{"compound": "Janus SnSeS", "method": "r2SCAN+rVV10 with independent particles and HSE06's gap", "independent-particle electronic dielectric constant": 8.12, "polarization-dependent absorption edge shift [eV]": 0.07, "maximum theoretical power conversion efficiency (PCE) of a solar absorber layer 500 nm thick [%]": 12.5, "absorption coefficient at 589 nm [per μm]": 0.00}
{"compound": "BeNa2K2P2", "space_group": "R-3m, rhombohedral", "method": "an independent-particle absorption spectrum (r2SCAN+rVV10, shifted to HSE06's gap)", "independent-particle electronic dielectric constant": 4.86, "polarization-dependent absorption edge shift [eV]": 0.17, "calculated energy of the absorption threshold above the fundamental gap [eV]": 0.92}
{"compound": "MgTeCl6", "space_group": "R-3, rhombohedral", "method": "r2SCAN+rVV10 with independent particles and G0W0's gap", "independent-particle electronic dielectric constant": 3.47, "Abbe number": 29.1, "polarization-dependent absorption edge shift [eV]": 0.02, "maximum theoretical power conversion efficiency (PCE) of a solar absorber layer 500 nm thick [%]": 0.0, "absorption coefficient at 230 nm [per μm]": 0.00}
{"compound": "CdCsSb", "space_group": "P63/mmc, hexagonal", "method": "r2SCAN+rVV10 with independent particles and r2SCAN+rVV10's gap", "independent-particle electronic dielectric constant": 11.53, "polarization-dependent absorption edge shift [eV]": 1.37}
{"compound": "SrLi4As2", "space_group": "R-3m, rhombohedral", "method": "an independent-particle absorption spectrum (r2SCAN, shifted to HSE06's gap)", "independent-particle electronic dielectric constant": 7.27, "polarization-dependent absorption edge shift [eV]": 0.16, "calculated energy of the absorption threshold above the fundamental gap [eV]": 0.94}
{"compound": "RbIBr2", "space_group": "Pnma", "method": "r2SCAN+rVV10 with independent particles and HSE06's gap", "independent-particle electronic dielectric constant": 4.50, "Abbe number": 7.2, "polarization-dependent absorption edge shift [eV]": 0.16, "maximum theoretical power conversion efficiency (PCE) of a solar absorber layer 500 nm thick [%]": 3.9, "absorption coefficient at 589 nm [per μm]": 0.00}
{"compound": "SbSeBr", "space_group": "Pnma", "method": "r2SCAN+rVV10 with independent particles and HSE06's gap", "independent-particle electronic dielectric constant": 8.91, "polarization-dependent absorption edge shift [eV]": 0.21, "maximum theoretical power conversion efficiency (PCE) of a solar absorber layer 500 nm thick [%]": 14.6, "absorption coefficient at 589 nm [per μm]": 0.00}
{"compound": "Nb3In2Br9", "space_group": "C2/m, monoclinic", "method": "r2SCAN+rVV10 with independent particles and HSE06's gap", "independent-particle electronic dielectric constant": 7.57, "polarization-dependent absorption edge shift [eV]": 0.03, "maximum theoretical power conversion efficiency (PCE) of a solar absorber layer 50 nm thick [%]": 17.1, "absorption coefficient at 589 nm [per μm]": 0.08}
{"compound": "ZnP5S3", "space_group": "P-1, triclinic", "method": "r2SCAN+rVV10 with independent particles and HSE06's gap", "independent-particle electronic dielectric constant": 7.58, "polarization-dependent absorption edge shift [eV]": 1.26, "maximum theoretical power conversion efficiency (PCE) of a solar absorber layer 500 nm thick [%]": 27.7, "absorption coefficient at 589 nm [per μm]": 6.96}
{"compound": "Mg2Li4ON2", "space_group": "P-3m1, trigonal", "system": "gap: HSE06, wavelength: 589, thickness: 500", "method": "r2SCAN with independent particles and HSE06's gap", "independent-particle electronic dielectric constant": 3.71}
{"compound": "Nb3O7F", "space_group": "Cmm2, orthorhombic", "method": "r2SCAN with independent particles and HSE06's gap", "independent-particle electronic dielectric constant": 4.42, "Abbe number": 21.1, "polarization-dependent absorption edge shift [eV]": 0.11, "absorption coefficient at 589 nm [per μm]": 0.00}
{"compound": "Tl2SiF6", "space_group": "Fm-3m, cubic", "system": "gap: own, wavelength: 589, thickness: 500", "method": "r2SCAN with independent particles and r2SCAN's gap", "independent-particle electronic dielectric constant": 2.81}
{"compound": "CdBaO2", "space_group": "Cmcm, orthorhombic", "method": "an independent-particle absorption spectrum (r2SCAN, shifted to HSE06's gap)", "independent-particle electronic dielectric constant": 3.85, "static birefringence Δn (IPA)": 0.132, "static refractive index in the independent-particle approximation": 1.96, "polarization-dependent absorption edge shift [eV]": 0.96, "calculated energy of the absorption threshold above the fundamental gap [eV]": 0.80}